DFT results

C20H22N2NiO10S2 (P-1) by r2SCAN+rVV10 => 11 component of the elastic stiffness tensor in Voigt notation 21.5 GPa, 12 component of the elastic stiffness tensor in Voigt notation 14.5 GPa, 13 component of the elastic stiffness tensor in Voigt notation 18.9 GPa, 22 component of the elastic stiffness tensor in Voigt notation 26.6 GPa, 23 component of the elastic stiffness tensor in Voigt notation 23.1 GPa, 33 component of the elastic stiffness tensor in Voigt notation 54.4 GPa
BN (110) (F-43m) grown on HfO2 (011) (Pbca), fit 2 by r2SCAN+rVV10 with HSE06 band edges => barrier height for holes going from BN to HfO2 0.867 eV, barrier height for electrons going from HfO2 to BN 0.650 eV
Rb2CoPt2Se4 (C2/m) by r2SCAN+rVV10 shifted to the HSE06 gap => theoretical optical absorption onset relative to Eg 0.33 eV, direct absorption edge (α = 10 μm⁻¹) 2.28 eV, optical absorption coefficient for vertical transitions at a wavelength of 589 nm 2.9 per μm, limiting efficiency of a 0.5-micrometre-thick solar cell based on the direct absorption spectrum 19.8 %
(10-1)-oriented monoclinic Ba6Ga2O surface (P21/c), Ba termination above Ba and Ba by r2SCAN meta-GGA => change in distance of the outermost Ba atoms from the slab midplane on relaxation -0.04 Å
CsLiSbCl6 (P312) by r2SCAN+rVV10 => minimum antimony–chlorine bond distance d_min 2.52 Å, minimum lithium–chlorine bond distance d_min 2.55 Å, minimum cesium–chlorine bond distance d_min 3.42 Å
rhombohedral C4NO3Ti8 (R-3m) by r2SCAN meta-GGA => formation energy -1.8 eV/atom
BaSrTeSe (R3m), at 300 K by r2SCAN+rVV10 => wavenumber below which modes carry 50% of the heat in a polycrystal with 100 nm grains 58 cm⁻¹, wavenumber below which modes carry 90% of the heat in a polycrystal with 100 nm grains 101 cm⁻¹
rhombohedral Ni3TeO6 (nickel orthotellurate) (R3) by r2SCAN+U => shear modulus 87 GPa, Young's modulus of elasticity 224 GPa